{"compound": "SrBi₆O₄(PO₄)₄", "space_group": "P-1", "method": "r2SCAN meta-GGA", "distance to the convex hull [meV per atom]": 0.0, "cohesive energy [eV per atom]": 4.87, "mass density [g cm⁻³]": 6.96, "E_form (SOC) [eV per atom]": -2.005}
{"compound": "L21 TiCo₂Al", "system": "Zr_Ti, sublattice concentration 1/8", "method": "PBEsol+DMFT", "largest persistent d-electron local moment in the paramagnet [μ_B]": 0.343, "instantaneous d-shell moment (maximum over sites) [μ_B]": 1.581}
{"compound": "K₄CdO₃", "space_group": "Cc", "method": "r2SCAN+rVV10", "mass density [g cm⁻³]": 3.08, "E_hull (compound itself excluded from the hull) [meV per atom]": 54, "cohesive energy [eV per atom]": 2.96}
{"compound": "Pu₂H₂Br₃Cl", "space_group": "P3m1", "method": "r2SCAN+rVV10 shifted to the HSE06 gap", "photon energy hν at the 1 per micron onset of direct absorption [eV]": 3.16, "theoretical onset energy in excess of the band gap E_g [eV]": 0.16, "photon energy hν at the 10 per micron onset of direct absorption [eV]": 3.22, "α_dir(589 nm) [per μm]": 0.00, "η_max of an ideal 0.5 μm thick solar cell (direct transitions only) [%]": 2.7}
{"compound": "Cr₄SiSe₈", "space_group": "F-43m", "method": "r2SCAN meta-GGA", "mean-field ordering temperature [K]": 276, "Θ_CW [K]": 225, "magnon band width [meV]": 67, "maximum magnon propagation speed [km s⁻¹]": 3.5}
{"compound": "SrCaLa₂Ru", "space_group": "P4/mmm", "method": "r2SCAN meta-GGA", "mean atomic volume [Å³/atom]": 37}
{"compound": "Sr₂Ti₆O₁₁N₂", "space_group": "Cm", "method": "r2SCAN meta-GGA", "average Bader charge of Sr [e]": 1.67, "average Bader charge of Ti [e]": 2.25, "average Bader charge of O [e]": -1.26, "average Bader charge of N [e]": -1.48}
{"compound": "Rb₂Ca₃Br₈", "space_group": "C2/m", "method": "r2SCAN+rVV10", "EFG tensor eigenvalue V_zz for Rb [×10²¹ V/m²]": -2.65, "asymmetry parameter η of the Rb EFG tensor": 0.17, "absolute value of eQV_zz/h at the rubidium nucleus [MHz]": 8.54, "Rb NQR frequency ν_NQR (highest line) [MHz]": 4.29}
{"compound": "Y₆CrSi₂S₁₄", "space_group": "P1", "method": "r2SCAN meta-GGA", "second-order elastic constant C24 [GPa]": 0.8, "second-order elastic constant C25 [GPa]": 2.8, "second-order elastic constant C26 [GPa]": -2.0, "second-order elastic constant C34 [GPa]": 0.3, "second-order elastic constant C35 [GPa]": -1.4, "second-order elastic constant C36 [GPa]": 1.3}
{"compound": "Sr₃YSn₁₂", "space_group": "P4/mmm", "method": "r2SCAN meta-GGA", "shear elastic modulus [GPa]": 26.4, "elastic modulus [GPa]": 67.2, "Poisson coefficient": 0.27, "mass density [g cm⁻³]": 6.64, "bulk modulus −V(∂P/∂V) [GPa]": 48.8, "universal anisotropy index A^U": 0.23}
{"compound": "Sr2PbNiO5", "space_group": "Cmc21", "method": "r2SCAN+U", "energy separation to the next valence band of the same spin [eV]": 0.05}
{"compound": "Na₅MnS₄", "space_group": "Pmmn", "method": "r2SCAN shifted to the HSE06 gap", "theoretical onset energy in excess of the band gap E_g [eV]": 0.09, "photon energy hν at the 10 per micron onset of direct absorption [eV]": 1.45, "α_dir(589 nm) [per μm]": 12, "η_max of an ideal 0.5 μm thick solar cell (direct transitions only) [%]": 28.2}
{"compound": "K2U3O8(IO3)4", "space_group": "P-1", "method": "r2SCAN meta-GGA", "shear elastic modulus [GPa]": 18, "elastic modulus [GPa]": 44}
{"compound": "α-BiNbO₄", "system": "Nb 3d5/2 core level", "method": "HSE06 hybrid DFT", "E_B referred to the valence-band maximum (VBM) [eV]": 203.06}
{"compound": "ordered GeSe₀.₈₇₅S₀.₁₂₅", "space_group": "P-1", "system": "Ga_Ge, Wyckoff 2i, x = 0.35, y = 0.46, z = 0.12, growth conditions giving the defect its lowest formation energy", "method": "r2SCAN+rVV10 with HSE06 band edges", "formation energy in the +1 charge state with the Fermi level at the valence band maximum [eV]": 0.91, "formation energy in the 0 charge state with the Fermi level at the valence band maximum [eV]": 1.20, "formation energy in the -1 charge state with the Fermi level at the valence band maximum [eV]": 1.62}
{"compound": "W3SiGe5", "space_group": "C2", "method": "SevenNet-0 (machine-learned potential)", "heat of formation [eV per atom]": -0.1}
{"compound": "C7H8AuBrN2", "space_group": "P-1", "method": "r2SCAN+rVV10", "electron band mass [m_0]": 1.30}
{"compound": "CaZn₂N₂", "space_group": "P-3m1", "system": "holes", "method": "r2SCAN+SOC", "absolute Seebeck coefficient S(T = 600 K) at doping level N = 1e+18 cm⁻³ [uV/K]": 633, "absolute Seebeck coefficient S(T = 600 K) at doping level N = 1e+19 cm⁻³ [uV/K]": 436, "absolute Seebeck coefficient S(T = 600 K) at doping level N = 1e+20 cm⁻³ [uV/K]": 246, "absolute Seebeck coefficient S(T = 600 K) at doping level N = 1e+21 cm⁻³ [uV/K]": 107}
{"compound": "V₂S₃", "space_group": "P-1", "method": "r2SCAN meta-GGA", "rms vibrational amplitude of V in the a direction at 298 K [angstrom]": 0.084, "√⟨u_b²⟩ of V at 298 K [angstrom]": 0.085, "rms displacement of V along c at 298 K [angstrom]": 0.093, "rms vibrational amplitude of S in the a direction at 298 K [angstrom]": 0.080, "√⟨u_b²⟩ of S at 298 K [angstrom]": 0.082, "rms displacement of S along c at 298 K [angstrom]": 0.081}
{"compound": "CsFeMoO₅", "space_group": "P2₁2₁2₁", "system": "(210)-oriented surface", "method": "r2SCAN meta-GGA", "E_surf [J m-2]": 0.5}
{"compound": "amorphous Hf₀.₆₄Sc₀.₂₈Al₀.₀₈O₁.₂₇₉N₀.₃₆₁", "method": "r2SCAN+rVV10", "remark": "a learned potential made the glass", "minimum thermal conductivity at room temperature (Cahill-Pohl model) [W/m·K]": 0.98, "Cahill–Pohl κ_min(T → ∞) [W/m·K]": 1.1, "longitudinal acoustic velocity [km s⁻¹]": 5.26, "transverse elastic wave velocity [km s⁻¹]": 2.75}
{"compound": "Mg₂Ni₂In₃", "space_group": "C2/m", "method": "r2SCAN meta-GGA", "second-order elastic constant C46 [GPa]": 0.8}
{"compound": "Au₅Sb", "space_group": "C2/m", "method": "r2SCAN meta-GGA", "mean atomic volume [Å³/atom]": 19}
{"compound": "CsAuS₂", "space_group": "Cmcm", "method": "DFT-LDA", "hole effective mass (harmonic mean over directions) [m_0]": 1.093}